First-principles data

Compound; Space group; Theory; Result
orthorhombic VGdO3; No. 62; r2SCAN+U; "Δa/a_0 in percent at a ΔV/V_0 of 1% 0.32; Δb/b (%) per 1% ΔV/V 0.33; percent c-axis strain at 1% volumetric strain 0.35"
CaSi(PO4)2; C2/m; r²SCAN; "Δa/a_0 in percent at a ΔV/V_0 of 1% 0.39; Δb/b (%) per 1% ΔV/V 0.10; percent c-axis strain at 1% volumetric strain 0.50"
orthorhombic AuBa; No. 62; r²SCAN; "Δa/a_0 in percent at a ΔV/V_0 of 1% 0.42; Δb/b (%) per 1% ΔV/V 0.13; percent c-axis strain at 1% volumetric strain 0.45"
monoclinic Sc3YO6; No. 11; r²SCAN; "Δa/a_0 in percent at a ΔV/V_0 of 1% 0.40; Δb/b (%) per 1% ΔV/V 0.33; percent c-axis strain at 1% volumetric strain 0.28"
orthorhombic AgMgCa; No. 62; r²SCAN; "Δa/a_0 in percent at a ΔV/V_0 of 1% 0.41; Δb/b (%) per 1% ΔV/V 0.23; percent c-axis strain at 1% volumetric strain 0.36"
hexagonal Re2Ho; No. 194; r²SCAN; "Δa/a_0 in percent at a ΔV/V_0 of 1% 0.33; percent c-axis strain at 1% volumetric strain 0.34"
rhombohedral IrLu6O12; No. 148; r²SCAN; "Δa/a_0 in percent at a ΔV/V_0 of 1% 0.33; percent c-axis strain at 1% volumetric strain 0.35"
orthorhombic CoNiCa2N2; No. 47; r²SCAN; "Δa/a_0 in percent at a ΔV/V_0 of 1% 0.28; Δb/b (%) per 1% ΔV/V 0.21; percent c-axis strain at 1% volumetric strain 0.51"
tetragonal HfSr2O4; No. 138; r²SCAN; "Δa/a_0 in percent at a ΔV/V_0 of 1% 0.33; percent c-axis strain at 1% volumetric strain 0.34"
orthorhombic SnSr2; No. 62; r²SCAN; "Δa/a_0 in percent at a ΔV/V_0 of 1% 0.54; Δb/b (%) per 1% ΔV/V 0.20; percent c-axis strain at 1% volumetric strain 0.26"
hexagonal Rh3LaB2; No. 191; r²SCAN; "Δa/a_0 in percent at a ΔV/V_0 of 1% 0.29; percent c-axis strain at 1% volumetric strain 0.43"
MgNi6Si6; P6/mmm; r²SCAN; "Δa/a_0 in percent at a ΔV/V_0 of 1% 0.39; percent c-axis strain at 1% volumetric strain 0.23"
tetragonal BeHg4Se5; No. 82; r2SCAN+rVV10; "Δa/a_0 in percent at a ΔV/V_0 of 1% 0.36; percent c-axis strain at 1% volumetric strain 0.28"
chalcocyanite (copper sulfate); -; r²SCAN; "Δa/a_0 in percent at a ΔV/V_0 of 1% 0.05; Δb/b (%) per 1% ΔV/V 0.43; percent c-axis strain at 1% volumetric strain 0.52"
tetragonal Ga4Co5Mn; No. 123; r²SCAN; "Δa/a_0 in percent at a ΔV/V_0 of 1% 0.37; percent c-axis strain at 1% volumetric strain 0.26"
hexagonal-diamond germanium; No. 194; r²SCAN; "Δa/a_0 in percent at a ΔV/V_0 of 1% 0.34; percent c-axis strain at 1% volumetric strain 0.32"
MoGe2; Pnma; r²SCAN; "Δa/a_0 in percent at a ΔV/V_0 of 1% 0.36; Δb/b (%) per 1% ΔV/V 0.36; percent c-axis strain at 1% volumetric strain 0.28"
orthorhombic potassium hypochromate (K3CrO4); No. 42; r2SCAN+U; "Δa/a_0 in percent at a ΔV/V_0 of 1% 0.35; Δb/b (%) per 1% ΔV/V 0.15; percent c-axis strain at 1% volumetric strain 0.50"
G-lanthanum disilicate; No. 14; r²SCAN; "Δa/a_0 in percent at a ΔV/V_0 of 1% 0.46; Δb/b (%) per 1% ΔV/V 0.28; percent c-axis strain at 1% volumetric strain 0.34"
CaTi2O4; Cmcm; r2SCAN+U; "Δa/a_0 in percent at a ΔV/V_0 of 1% 0.36; Δb/b (%) per 1% ΔV/V 0.33; percent c-axis strain at 1% volumetric strain 0.31"
hexagonal Sn3GaZr5; No. 193; r²SCAN; "Δa/a_0 in percent at a ΔV/V_0 of 1% 0.32; percent c-axis strain at 1% volumetric strain 0.37"
La3NiPd2Sn3; P-62m; r²SCAN; "Δa/a_0 in percent at a ΔV/V_0 of 1% 0.37; percent c-axis strain at 1% volumetric strain 0.26"
monoclinic gallium oxide; -; r²SCAN; "Δa/a_0 in percent at a ΔV/V_0 of 1% 0.44; Δb/b (%) per 1% ΔV/V 0.29; percent c-axis strain at 1% volumetric strain 0.27"
ScAu3; Pmmn; r²SCAN; "Δa/a_0 in percent at a ΔV/V_0 of 1% 0.31; Δb/b (%) per 1% ΔV/V 0.49; percent c-axis strain at 1% volumetric strain 0.21"